DFT results

When MnCoGa in I4mm is calculated with r2SCAN, harmonic, the upper-to-lower edge frequency ratio of the lowest phonon band gap (r2SCAN, 1 if no gap) is 1, the r2SCAN ZPE is 35.5 meV per atom and the DFT (r2SCAN) vibrational entropy at T = 298 K is 88.2 J/(mol K).
We ran r²SCAN on Ce2TaReN6 in No. 14 and found that its ΔE_hull is 22 meV per atom, its E_coh is 6.45 eV atom⁻¹, its D(EF) is 0.57 per eV per atom, its γ_bare is 13.5 mJ/(mol K²), its volumetric mass density is 9.92 g/cm3 and its formation energy E_f calculated with spin–orbit coupling (SOC) is -1.226 eV atom⁻¹.
When Ba2Pt2In in No. 15 is calculated with r²SCAN, the ΔE_hull is 5 meV per atom, the E_coh is 4.41 eV atom⁻¹, the D(EF) is 0.30 per eV per atom, the γ_bare is 3.60 mJ/(mol K²), the volumetric mass density is 9.37 g/cm3 and the formation energy E_f calculated with spin–orbit coupling (SOC) is -0.811 eV atom⁻¹.
We ran r²SCAN on CaNi2AsN in No. 63 and found that its ΔE_hull is 30 meV per atom, its E_coh is 4.40 eV atom⁻¹, its D(EF) is 0.52 per eV per atom, its γ_bare is 6.15 mJ/(mol K²) and its volumetric mass density is 5.97 g/cm3.
We ran r²SCAN on Ag and found that its dimensionless electron–phonon coupling (EPC) strength λ is 0.14, its Tc is 0.00 K, its anisotropic superconducting transition temperature is 0.00 K, its electronic specific heat coefficient γ including electron-phonon enhancement is 0.69 mJ/(K² mol of formula units), its DOS at EF summed over both spin channels is 0.26 per eV per atom and its unscreened plasma energy ħω_pl is 9.3 eV. Measurements on it find an electron–phonon coupling constant of 0.13 (recommended thermodynamic lambda), a Sommerfeld coefficient of 0.64 mJ/(mol K²) (fcc) and a plasma energy of 9.17 eV (Drude fit to measured dielectric function).
When TlVO2(SO4)·3H2O in No. 4 is calculated with r²SCAN, the constant-volume heat capacity (Cv, 50 K) is 61 J/(mol K), the constant-volume heat capacity (Cv, 100 K) is 122 J/(mol K), the constant-volume heat capacity (Cv, 200 K) is 203 J/(mol K), the constant-volume heat capacity (Cv, 298 K) is 256 J/(mol K), the constant-volume heat capacity (Cv, 600 K) is 338 J/(mol K) and the constant-volume heat capacity (Cv, 1000 K) is 380 J/(mol K).
We ran PBEsol+DMFT on Ba2Mn2CoNiP4 in No. 21 and found that its coefficient of the T-linear term in the electronic heat capacity is 12.01 mJ/(mol K²).
When Y2Pd2Sn in No. 15 is calculated with r²SCAN, the ΔE_hull is 23 meV per atom, the E_coh is 4.88 eV atom⁻¹, the D(EF) is 0.40 per eV per atom, the γ_bare is 4.75 mJ/(mol K²), the volumetric mass density is 7.73 g/cm3 and the formation energy E_f calculated with spin–orbit coupling (SOC) is -0.938 eV atom⁻¹.